Computed values

Crystal  Space group  Theory  Imaginary refractive index k of the film at 248 nm  Film refractive index at 248 nm
ScZrN  P-6m2  r²SCAN, with independent particles  1.34  2.06
Li4Cu2Te3  P-3m1  r²SCAN+D4 with the gap of HSE06, with independent particles  1.33  2.91